Calculated properties

compound	space group	method	result
PdIrTe6	R-3	r2SCAN+rVV10	energy above hull 87 meV/atom; cohesive energy 3.57 eV/atom; states at Fermi level 0.49 per eV per atom; unenhanced Sommerfeld coefficient 9.28 mJ/(mol K²); density 8.74 g/cm³; formation energy with spin-orbit coupling -0.184 eV/atom
Co$_3$Sn$_4$	C2/m, #12	r²SCAN	energy above hull 70 meV/atom; cohesive energy 3.82 eV/atom; states at Fermi level 0.49 per eV per atom; unenhanced Sommerfeld coefficient 8.12 mJ/(mol K²); density 8.62 g/cm³; formation energy with spin-orbit coupling 0.072 eV/atom
BHf$_2$Sb	P6$_3$/mmc, #194	r²SCAN	energy above hull 69 meV/atom; cohesive energy 6.07 eV/atom; states at Fermi level 0.46 per eV per atom; unenhanced Sommerfeld coefficient 4.32 mJ/(mol K²); density 11.03 g/cm³; formation energy with spin-orbit coupling -0.710 eV/atom
YCo2Ge2	P4/nmm	r²SCAN	energy above hull 73 meV/atom; cohesive energy 4.75 eV/atom; states at Fermi level 0.60 per eV per atom; unenhanced Sommerfeld coefficient 7.10 mJ/(mol K²); density 7.42 g/cm³
Ba$_2$O$_{10}$Ru$_3$	C2/m, #12	r²SCAN	energy above hull 24 meV/atom; cohesive energy 5.13 eV/atom; states at Fermi level 0.32 per eV per atom; unenhanced Sommerfeld coefficient 11.4 mJ/(mol K²); density 6.29 g/cm³
Y2HgI2	R-3m	r2SCAN+rVV10	energy above hull 1 meV/atom; cohesive energy 3.61 eV/atom; states at Fermi level 0.27 per eV per atom; unenhanced Sommerfeld coefficient 3.15 mJ/(mol K²); density 6.39 g/cm³; formation energy with spin-orbit coupling -1.170 eV/atom
Ag$_2$Au$_2$Ba	I4/mmm, #139	r²SCAN	energy above hull 70 meV/atom; cohesive energy 3.34 eV/atom; states at Fermi level 0.34 per eV per atom; unenhanced Sommerfeld coefficient 4.00 mJ/(mol K²); density 10.24 g/cm³; formation energy with spin-orbit coupling -0.417 eV/atom
ScZn$_8$Zr$_3$	R3m, #160	r²SCAN	energy above hull 15 meV/atom; cohesive energy 3.11 eV/atom; states at Fermi level 0.35 per eV per atom; unenhanced Sommerfeld coefficient 9.8 mJ/(mol K²); density 7.03 g/cm³
Mn$_8$Ru$_3$Ta	P3m1, #156	r²SCAN	energy above hull 196 meV/atom; cohesive energy 4.38 eV/atom; states at Fermi level 0.69 per eV per atom; unenhanced Sommerfeld coefficient 19.4 mJ/(mol K²); density 9.71 g/cm³; formation energy with spin-orbit coupling 0.012 eV/atom
AgPd$_6$Ta	P4/mmm, #123	r²SCAN	energy above hull 0.0 meV/atom; cohesive energy 4.76 eV/atom; states at Fermi level 0.58 per eV per atom; unenhanced Sommerfeld coefficient 11.04 mJ/(mol K²); density 12.54 g/cm³; formation energy with spin-orbit coupling -0.333 eV/atom
KCr2Se4	P2/m	r2SCAN+rVV10	energy above hull 26 meV/atom; cohesive energy 3.69 eV/atom; states at Fermi level 0.33 per eV per atom; unenhanced Sommerfeld coefficient 5.39 mJ/(mol K²); density 4.34 g/cm³
Ru$_2$Sc$_4$Sn$_5$	P2/m, #10	r²SCAN	energy above hull 85 meV/atom; cohesive energy 4.62 eV/atom; states at Fermi level 0.51 per eV per atom; unenhanced Sommerfeld coefficient 13.3 mJ/(mol K²); density 6.90 g/cm³; formation energy with spin-orbit coupling -0.528 eV/atom
Pd5Cu2Au5	C2/m	r²SCAN	energy above hull 25 meV/atom; cohesive energy 3.89 eV/atom; states at Fermi level 0.41 per eV per atom; unenhanced Sommerfeld coefficient 11.6 mJ/(mol K²); density 14.7 g/cm³; formation energy with spin-orbit coupling -0.113 eV/atom
ScHf2Ir3	P4/mmm	r²SCAN	energy above hull 54 meV/atom; cohesive energy 7.38 eV/atom; states at Fermi level 0.53 per eV per atom; unenhanced Sommerfeld coefficient 7.56 mJ/(mol K²); density 15.82 g/cm³; formation energy with spin-orbit coupling -1.018 eV/atom
CaGa$_4$Nb$_2$	I4/mmm, #139	r²SCAN	energy above hull 92 meV/atom; cohesive energy 4.16 eV/atom; states at Fermi level 0.62 per eV per atom; unenhanced Sommerfeld coefficient 10.22 mJ/(mol K²); density 6.56 g/cm³
CdNa$_2$Pb	F-43m, #216	r²SCAN	energy above hull 7 meV/atom; cohesive energy 1.74 eV/atom; states at Fermi level 0.10 per eV per atom; unenhanced Sommerfeld coefficient 0.92 mJ/(mol K²); density 6.07 g/cm³; formation energy with spin-orbit coupling -0.248 eV/atom
HfPd$_{15}$Y$_4$	P4/mmm, #123	r²SCAN	energy above hull 0.0 meV/atom; cohesive energy 5.11 eV/atom; states at Fermi level 0.27 per eV per atom; unenhanced Sommerfeld coefficient 12.8 mJ/(mol K²); density 10.48 g/cm³; formation energy with spin-orbit coupling -0.884 eV/atom
KTlPo2	I4/mcm	r2SCAN+rVV10	energy above hull 41 meV/atom; cohesive energy 2.57 eV/atom; states at Fermi level 0.04 per eV per atom; unenhanced Sommerfeld coefficient 0.40 mJ/(mol K²); density 7.56 g/cm³; formation energy with spin-orbit coupling -0.504 eV/atom
Bi4Au3O12	Im-3	r²SCAN	energy above hull 23 meV/atom; cohesive energy 3.57 eV/atom; states at Fermi level 0.15 per eV per atom; unenhanced Sommerfeld coefficient 6.5 mJ/(mol K²); density 9.47 g/cm³; formation energy with spin-orbit coupling -0.669 eV/atom
AlAuPd	P-1, #2	r²SCAN	energy above hull 69 meV/atom; cohesive energy 4.26 eV/atom; states at Fermi level 0.27 per eV per atom; unenhanced Sommerfeld coefficient 1.95 mJ/(mol K²); density 11.81 g/cm³; formation energy with spin-orbit coupling -0.565 eV/atom
HLa$_2$Nd$_2$	P4/mmm, #123	r2SCAN+rVV10	energy above hull 30 meV/atom; states at Fermi level 0.98 per eV per atom; unenhanced Sommerfeld coefficient 11.55 mJ/(mol K²); density 6.61 g/cm³
Cu3Ni4NbO12	Cm	r2SCAN+U	energy above hull 153 meV/atom; states at Fermi level 0.18 per eV per atom; unenhanced Sommerfeld coefficient 8.6 mJ/(mol K²); density 6.32 g/cm³
AsSe$_6$Ti$_2$	C2/m, #12	r2SCAN+rVV10	energy above hull 52 meV/atom; cohesive energy 4.09 eV/atom; states at Fermi level 0.28 per eV per atom; unenhanced Sommerfeld coefficient 6.03 mJ/(mol K²); density 5.15 g/cm³
Ag$_8$Al$_4$Sr	I4/mmm, #139	r²SCAN	energy above hull 0.0 meV/atom; cohesive energy 3.19 eV/atom; states at Fermi level 0.28 per eV per atom; unenhanced Sommerfeld coefficient 8.5 mJ/(mol K²); density 7.44 g/cm³
Ag$_3$In$_3$Sc$_2$	Pmmm, #47	r²SCAN	energy above hull 89 meV/atom; cohesive energy 3.25 eV/atom; states at Fermi level 0.69 per eV per atom; unenhanced Sommerfeld coefficient 13.04 mJ/(mol K²); density 7.69 g/cm³
Ca$_2$Ir$_3$PdSi$_4$	P-4m2, #115	r²SCAN	energy above hull 63 meV/atom; cohesive energy 5.74 eV/atom; states at Fermi level 0.55 per eV per atom; unenhanced Sommerfeld coefficient 13.1 mJ/(mol K²); density 8.62 g/cm³; formation energy with spin-orbit coupling -0.900 eV/atom
Ni15Al4As	P4/mmm	r²SCAN	energy above hull 11 meV/atom; cohesive energy 4.72 eV/atom; states at Fermi level 0.51 per eV per atom; unenhanced Sommerfeld coefficient 24.0 mJ/(mol K²); density 8.03 g/cm³
Mg$_3$Pt$_2$Sr$_2$	C2/m, #12	r²SCAN	energy above hull 27 meV/atom; cohesive energy 3.55 eV/atom; states at Fermi level 0.45 per eV per atom; unenhanced Sommerfeld coefficient 7.42 mJ/(mol K²); density 6.18 g/cm³; formation energy with spin-orbit coupling -0.656 eV/atom
Zr2Co2Si	Cmmm	r²SCAN	energy above hull 231 meV/atom; cohesive energy 5.48 eV/atom; states at Fermi level 0.75 per eV per atom; unenhanced Sommerfeld coefficient 8.85 mJ/(mol K²); density 6.81 g/cm³
Nb4GaSb2	I4/mcm	r²SCAN	energy above hull 0.0 meV/atom; cohesive energy 5.21 eV/atom; states at Fermi level 0.33 per eV per atom; unenhanced Sommerfeld coefficient 5.46 mJ/(mol K²); density 8.31 g/cm³; formation energy with spin-orbit coupling -0.403 eV/atom
AlHfMn	Imma, #74	r²SCAN	energy above hull 1 meV/atom; cohesive energy 4.78 eV/atom; states at Fermi level 0.72 per eV per atom; unenhanced Sommerfeld coefficient 5.10 mJ/(mol K²); density 8.64 g/cm³; formation energy with spin-orbit coupling -0.393 eV/atom
AlBaMg	Pnma, #62	r²SCAN	energy above hull 65 meV/atom; cohesive energy 2.59 eV/atom; states at Fermi level 0.99 per eV per atom; unenhanced Sommerfeld coefficient 7.02 mJ/(mol K²); density 3.34 g/cm³